Calculated properties

## MgAl2SiN4 in I-42m, Al on Si's site
r²SCAN with HSE06 band edges results
remark: further charges may be stable
number of unpaired electrons in the 0 charge state: 1
number of unpaired electrons in the -1 charge state: 0.00

## Mg5CdS6 in C2/m, N on S's site, site 8j at 0.24 0.17 0.25
r²SCAN with HSE06 band edges results
number of unpaired electrons in the +1 charge state: 0.00
number of unpaired electrons in the 0 charge state: 1
number of unpaired electrons in the -1 charge state: 0.00

## B4 W1 Y1 in #55, vacancy on the W sublattice
r²SCAN with HSE06 band edges results
remark: further charges may be stable
number of unpaired electrons in the -1 charge state: 1
number of unpaired electrons in the -2 charge state: 0.00

## Cu1 Ge1 La3 Se7 in #173, vacancy on the Cu sublattice
r²SCAN+rVV10 with HSE06 band edges results
remark: further charges may be stable
number of unpaired electrons in the 0 charge state: 1
number of unpaired electrons in the -1 charge state: 0.00

## SrZn2(AsO4)2 in P21/c, Sr on Zn's site, site 4e at 0.43 0.07 0.72
r²SCAN with HSE06 band edges results
remark: further charges may be stable
number of unpaired electrons in the +1 charge state: 1
number of unpaired electrons in the 0 charge state: 0.00

## chalcopyrite InAlAs2 in I-42d, interstitial As
r²SCAN+rVV10 with HSE06 band edges results
remark: further charges may be stable
number of unpaired electrons in the +3 charge state: 0.00
number of unpaired electrons in the +1 charge state: 0.00
number of unpaired electrons in the 0 charge state: 1
number of unpaired electrons in the -1 charge state: 0.00

## double perovskite Ca2ScSbO6, substitutional Li impurity at the Ca site
r²SCAN with HSE06 band edges results
remark: further charges may be stable
number of unpaired electrons in the 0 charge state: 1
number of unpaired electrons in the -1 charge state: 0.00

## Ag2 Ga2 S3 Te1 in #5, substitutional Mg impurity at the Ga site
r²SCAN with HSE06 band edges results
number of unpaired electrons in the 0 charge state: 1
number of unpaired electrons in the -1 charge state: 0.00